Simulation summary

compound; space group; theory; remark; result
GaSb₃Se₃Te₃; Pm, #6; r2SCAN+rVV10; -; unit cell volume (10 atoms) 288.4 Å³
Mn3NiAl4; Fmmm; PET-OMat-S (machine-learned potential); -; "unit cell volume 813.2 Å³; number of atoms in the cell 64"
Li₃LaAt₆; C2/m, #12; r2SCAN+rVV10; -; "unit cell volume (Z = 2) 742.8 Å³; volume per atom 37.14 Å³"
H₂SO₄ (sulfuric acid); C2/c, #15; r2SCAN; -; "unit cell volume (Z = 4) 311.1 Å³; volume per atom 11.11 Å³"
Bi₂ThO₃Se₂; P4/nmm, #129; r2SCAN; -; "unit cell volume 330.9 Å³; number of formula units Z 2"
CdSn5S6; Pm; rVV10; -; "unit cell volume 301.3 Å³; number of formula units Z 1"
Sc2In2Al3N7; Cm; PET-OMat-S (machine-learned potential); -; unit cell volume (28 atoms) 301.2 Å³
Sr27O26Te; Fm-3m; r2SCAN; -; "unit cell volume 3864 Å³; number of atoms in the cell 216; volume per atom 17.89 Å³"
Na₂ZnSn₂S₆; Fdd2, #43; revPBE; -; "unit cell volume 2474 Å³; number of atoms in the cell 88"
Ti₂P₂As₃Br₃; Cm, #8; LDA; -; "unit cell volume 424.9 Å³; number of atoms in the cell 20"
MnBr₂·4H₂O; P2₁/c, #14; r2SCAN+U+rVV10; -; unit cell volume (60 atoms) 673.8 Å³
MoTi₃V₂N₆; Pmm2, #25; GFN1-xTB (tight binding); doubtful: it relaxed to a cell whose proportions differ from the given one's by over 8%; unit cell volume (12 atoms) 99.27 Å³
Sc₈In; I4/mmm, #139; r2SCAN; -; "unit cell volume 439.0 Å³; number of atoms in the cell 18"
MgCd3STe3; Pm; r2SCAN; -; "unit cell volume 256.8 Å³; number of formula units Z 1; volume per atom 32.10 Å³"
Ti₂Ge; I4/mcm, #140; PBEsol; -; "unit cell volume 189.8 Å³; number of formula units Z 4"
LiCo₃CrO₅; C2, #5; r2SCAN+U; -; "unit cell volume (40 atoms) 371.2 Å³; volume per atom 9.280 Å³"